Simulation summary

La6P3TeSe2 [C2/m]
functional: r2SCAN+rVV10
calculated band gap including spin-orbit coupling: 0.00 eV

HfTiW [Imma, #74]
functional: r²SCAN
reflectivity at 450 nm: 62 %
reflectivity at 550 nm: 55 %
reflectivity at 633 nm: 53 %
reflectivity at 650 nm: 53 %

ordered BaGa<sub>0.5</sub>Al<sub>3.5</sub> [P-4m2, #115]
functional: GGA-PBEsol
average volume per atom: 22.8 Å^3/atom

AgMnS<sub>2</sub> [R3m, #160], on the lattice of AgMnSe2
functional: SCAN
net magnetic moment μ: 1.00 μ_B/atom

ZnBeTe<sub>2</sub> [Cm, #8]
functional: r2SCAN+rVV10 shifted to the HSE06 gap
calculated absorption onset energy minus bandgap: 0.53 eV
photon energy at which the direct absorption coefficient reaches 10 μm⁻¹: 3.86 eV
direct optical absorption coefficient α at λ = 589 nm: 0.00 per μm
theoretical maximum power conversion efficiency of a 0.5 μm thick solar cell from direct absorption: 3.4 %

KBa<sub>2</sub>AsO [P4/mmm, #123]
functional: HSE
calculated electronic band gap: 1.00 eV

LiNbO3-type FeScO<sub>3</sub> [R3c, #161]
functional: HSE06, on the structure from r2SCAN+U, of the electrons alone, at long wavelengths
Δn: 0.066
optical refractive index: 2.221

K<sub>3</sub>PaPu<sub>3</sub>Se<sub>8</sub> [R-3m, #166]
functional: HSE
calculated E<sub>g</sub> (direct): 1.87 eV

BaCd<sub>2</sub>CoF<sub>8</sub> [P2/m, #10]
functional: r2SCAN+U
magnetic moment on the cobalt atom: 2.66 Bohr magnetons

Na2Se3 [Pnma], P on Se's site, site 4c at 0.38 0.25 0.2, in the growth that favours it most
functional: r2SCAN with HSE06 band edges
formation energy (charge +1, Fermi level at VBM): 1.32 eV
formation energy (charge 0, Fermi level at VBM): 1.57 eV
formation energy (charge -1, Fermi level at VBM): 2.82 eV

BaPdTeO<sub>6</sub> [P312, #149], K<sub>Ba</sub> center, in equilibrium with the phases into which the crystal would decompose
functional: r2SCAN with HSE06 band edges
remark: further charges may be stable
formation energy (charge 0, Fermi level at VBM): 1.81 eV
formation energy (charge -1, Fermi level at VBM): 2.44 eV

TbN(100) grown on Cu<sub>2</sub>ZnSnS<sub>4</sub>(001)
functional: r2SCAN+rVV10
shortest interatomic distance across the interface: 1.98 angstrom